We ran r2SCAN+rVV10 and r2SCAN on LaYIn2Se4 (P2/m) and found that its electron polaron coupling constant α is 2.17, its electron polaron binding energy is 40 meV, its electron-polaron mass m_pol is 1.1 m₀, its Fröhlich polaron coupling constant for holes is 1.29, its polaron binding energy Ep (holes) is 24 meV and its polaron effective mass mp* (holes) is 0.33 m₀. When RbSnIO6 (P6322) is calculated with DFT (r2SCAN), the electron polaron coupling constant α is 2.81, the electron polaron binding energy is 136 meV, the electron-polaron mass m_pol is 1.1 m₀ and the average LO phonon energy is 47 meV. We ran DFT (r2SCAN) on AgGeBO4 (I-4) and found that its electron polaron coupling constant α is 1.60, its electron polaron binding energy is 112 meV, its electron-polaron mass m_pol is 0.55 m₀, its Fröhlich polaron coupling constant for holes is 5.17, its polaron binding energy Ep (holes) is 384 meV and its average LO phonon energy is 68 meV. We ran r2SCAN+rVV10 and r2SCAN on Au3NbTe2Se2 (Cmm2) and found that its electron polaron coupling constant α is 0.161, its electron polaron binding energy is 2.3 meV, its electron-polaron mass m_pol is 0.42 m₀, its Fröhlich polaron coupling constant for holes is 0.151, its polaron binding energy Ep (holes) is 2.1 meV and its polaron effective mass mp* (holes) is 0.33 m₀. We ran DFT (r2SCAN) on GeO2 (Cc) and found that its electron polaron coupling constant α is 1.91, its electron polaron binding energy is 130 meV, its electron-polaron mass m_pol is 0.69 m₀ and its average LO phonon energy is 66 meV. When Mg2Sn3O8 (P6_3mc) is calculated with DFT (r2SCAN), the electron polaron coupling constant α is 1.34, the electron polaron binding energy is 99 meV, the electron-polaron mass m_pol is 0.39 m₀, the Fröhlich polaron coupling constant for holes is 5.18, the polaron binding energy Ep (holes) is 413 meV and the average LO phonon energy is 73 meV. When Sr2CdAs2 (Cmc2_1) is calculated with r2SCAN+rVV10 and r2SCAN, the electron polaron coupling constant α is 0.428, the electron polaron binding energy is 10 meV, the electron-polaron mass m_pol is 0.14 m₀, the Fröhlich polaron coupling constant for holes is 0.779, the polaron binding energy Ep (holes) is 18 meV and the polaron effective mass mp* (holes) is 0.39 m₀. We ran DFT (r2SCAN) on Mg4B6O12S (I-43m) and found that its electron polaron coupling constant α is 2.16, its electron polaron binding energy is 185 meV, its electron-polaron mass m_pol is 0.77 m₀, its Fröhlich polaron coupling constant for holes is 4.85, its polaron binding energy Ep (holes) is 435 meV and its polaron effective mass mp* (holes) is 11 m₀. We ran DFT (r2SCAN) on MgCdSi2P4 (I-4) and found that its electron polaron coupling constant α is 0.274, its electron polaron binding energy is 13 meV, its electron-polaron mass m_pol is 0.41 m₀, its Fröhlich polaron coupling constant for holes is 0.293, its polaron binding energy Ep (holes) is 14 meV and its polaron effective mass mp* (holes) is 0.45 m₀. When Bi3SbTe6 (R-3m) is calculated with r2SCAN+rVV10 and r2SCAN, the electron polaron coupling constant α is 0.280, the electron polaron binding energy is 4.1 meV, the electron-polaron mass m_pol is 0.13 m₀, the Fröhlich polaron coupling constant for holes is 0.304, the polaron binding energy Ep (holes) is 4.4 meV and the polaron effective mass mp* (holes) is 0.16 m₀. We ran DFT (r2SCAN) on Cu4HfSe4 (I-42m) and found that its electron polaron coupling constant α is 0.187, its electron polaron binding energy is 4.5 meV, its electron-polaron mass m_pol is 0.31 m₀, its Fröhlich polaron coupling constant for holes is 0.352, its polaron binding energy Ep (holes) is 8.4 meV and its polaron effective mass mp* (holes) is 1.1 m₀. We ran DFT (r2SCAN) on TeSO4 (Cc) and found that its electron polaron coupling constant α is 3.12, its electron polaron binding energy is 193 meV, its electron-polaron mass m_pol is 2.2 m₀, its Fröhlich polaron coupling constant for holes is 5.65 and its average LO phonon energy is 59 meV.